DFT results

## α-zinc pyrovanadate
PBEsol results
volume of the conventional unit cell: 582.9 Å³
number of atoms in the cell: 44

## Sr2UCdO6 [Fm-3m]
r²SCAN results
volume of the conventional unit cell: 621.3 Å³
number of atoms in the cell: 40
volume per atom: 15.53 Å³

## Cd4 Mg1 S3 Te2 [R3m, rhombohedral]
PBEsol results
volume of the conventional unit cell (hexagonal axes): 843.2 Å³
number of formula units Z: 3
volume per atom: 28.11 Å³

## NdPO4 (neodymium(III) phosphate) [P2_1/c, monoclinic]
PBE results
volume of the conventional unit cell (Z = 4): 303.4 Å³

## B4 Eu2 Fe1 [Ibam, orthorhombic]
PBE+U results
volume of the conventional unit cell: 502.9 Å³
number of atoms in the cell: 28

## Ca2 Cu9 Y1 [P6_3/mmc, hexagonal]
r²SCAN results
volume of the conventional unit cell (Z = 2): 376.6 Å³

## V2 W7 [P-3m1, trigonal]
PBEsol results
volume of the conventional unit cell: 135.5 Å³
number of atoms in the cell: 9
volume per atom: 15.06 Å³

## Cr1 N3 Ta2 [P-62m, hexagonal]
MACE-MPA-0 (machine-learned potential) results
volume of the conventional unit cell: 64.46 Å³
number of atoms in the cell: 6

## Ba1 N2 Si1 [Cmce, orthorhombic]
r2SCAN+rVV10 results
volume of the conventional unit cell: 481.9 Å³
number of atoms in the cell: 32
volume per atom: 15.06 Å³

## Ba1 O6 Ti1 W1 [P312, trigonal]
CHGNet 0.3.0+D3(BJ) (machine-learned potential) results
volume of the conventional unit cell (Z = 1): 135.3 Å³

## Ca1 F3 In1 [R3m, rhombohedral]
r²SCAN results
volume of the conventional unit cell (hexagonal axes, 15 atoms): 263.6 Å³

## GdMoO3 [Pnma]
r²SCAN results
volume of the conventional unit cell: 248.6 Å³
number of atoms in the cell: 20

## Al10 Nb1 Ta1 [P312, trigonal]
vdW-DF-cx results
volume of the conventional unit cell: 193.7 Å³
number of formula units Z: 1
volume per atom: 16.14 Å³

## O8 Sr6 Zr1 [Fm-3m, cubic]
r²SCAN results
volume of the conventional unit cell: 1044 Å³
number of formula units Z: 4

## Eu2 P1 Pt2 Si1 [P-6m2, hexagonal]
PBE results
volume of the conventional unit cell (6 atoms): 128.7 Å³
volume per atom: 21.45 Å³

## Cr1 Pt3 Si4 Y2 [P-4m2, tetragonal]
SevenNet-l3i5 (machine-learned potential) results
volume of the conventional unit cell: 172.0 Å³
number of formula units Z: 1
volume per atom: 17.20 Å³